MgHgZnSe₃ (P3m1, trigonal) was studied in MACE-MPA-0 (machine-learned potential), where its energy of formation equals -0.71 eV/atom. TiW4Si10 (I4/mmm) was studied in PET-OMat-S (machine-learned potential), where its energy of formation equals -0.35 eV/atom. Within r²SCAN, Ba₄SrSn₅O₁₅ (R3̄m, rhombohedral) is found to have an energy of formation of -2.46 eV/atom. Within r²SCAN, TiPd₅ (Cmmm, orthorhombic) is found to have an energy of formation of -0.49 eV/atom. spessartine (Mn₃Al₂Si₃O₁₂) was studied in LDA, where its energy of formation equals -2.64 eV/atom. Experiment gives it a formation enthalpy of -5686.9 kJ/mol (spessartine, 298 K). Hf₂ZrAg (P4/mmm, tetragonal) was studied in PBEsol, where its energy of formation equals -0.06 eV/atom. Ra₆Pt₂TlBi (Pmn2₁, orthorhombic) was studied in r2SCAN+rVV10, where its energy of formation equals -0.67 eV/atom. TlMgPuO₆ (P4₂nm, tetragonal) was studied in r²SCAN, where its energy of formation equals -1.99 eV/atom. Within r²SCAN, Ca₃Ag₂Zn₂P₄ (P3̄m1, trigonal) is found to have an energy of formation of -0.82 eV/atom. ErSi₂ (P6/mmm, hexagonal) was studied in vdW-DF2, where its energy of formation equals -0.18 eV/atom. Within r²SCAN, Sr₃MgV₂O₉ (P3̄m1, trigonal) is found to have an energy of formation of -3.01 eV/atom. Within r²SCAN, Hf₂MoPt (P4/mmm, tetragonal) is found to have an energy of formation of -0.67 eV/atom. MoFeIr₆ (P4/mmm, tetragonal) was studied in r²SCAN, where its energy of formation equals -0.24 eV/atom. MgNiAl₆Nb₂V₆O₃₂ (R3, rhombohedral) was studied in r2SCAN+rVV10, where its energy of formation equals -2.63 eV/atom. YCoIn₄Ga (P4/mmm, tetragonal) was studied in r²SCAN, where its energy of formation equals -0.30 eV/atom. AlPS4 (P-42c) was studied in rev-vdW-DF2, where its energy of formation equals -0.61 eV/atom. BaBAsO₅ (P3₁21, trigonal) was studied in r²SCAN, where its energy of formation equals -2.40 eV/atom. Within r²SCAN, BaPr₂ZnS₅ (I4/mcm, tetragonal) is found to have an energy of formation of -2.09 eV/atom. Within r2SCAN+rVV10, OsOF₄ (P2₁/c, monoclinic) is found to have an energy of formation of -1.73 eV/atom. Within r²SCAN, AlTiN₂ (R3̄m, rhombohedral) is found to have an energy of formation of -1.57 eV/atom. Within r²SCAN, MnAl₂ (Cmmm, orthorhombic) is found to have an energy of formation of -0.25 eV/atom. SrCoOsO₆ (P312, trigonal) was studied in r2SCAN+U, where its energy of formation equals -1.71 eV/atom. orthorhombic CaCl₂ (Pnnm, orthorhombic) was studied in r2SCAN+D3, where its energy of formation equals -2.81 eV/atom. Experiment gives CaCl2 (Pnnm) a formation enthalpy of -190 kcal/mol. CdCN₂ (R3̄m, rhombohedral) was studied in r2SCAN+SOC, where its energy of formation equals 1.95 eV/atom. Within r2SCAN+rVV10, KAg2PS4 (I-42m) is found to have an energy of formation of -0.59 eV/atom. Within r2SCAN+rVV10, CsBi₄Te₆ (C2/m, monoclinic) is found to have an energy of formation of -0.44 eV/atom. Ga₂TeSH₂ (P1, triclinic) was studied in r2SCAN+D3(BJ), where its energy of formation equals -0.38 eV/atom. Within r²SCAN, LaTiTeO₆ (P3̄1c, trigonal) is found to have an energy of formation of -2.55 eV/atom. Ca₂PtIn (Amm2, orthorhombic) was studied in r²SCAN, where its energy of formation equals -0.72 eV/atom. Mg₃HgS₄ (P4̄3m, cubic) was studied in r2SCAN+D4, where its energy of formation equals -1.34 eV/atom. Within LDA, MgZn2S3 (C2221) (remark: doubtful: it includes the strain energy of another functional's geometry) is found to have an energy of formation of -1.09 eV/atom. Li₂MgPd₄Si (R3̄m, rhombohedral) was studied in r²SCAN, where its energy of formation equals -0.66 eV/atom.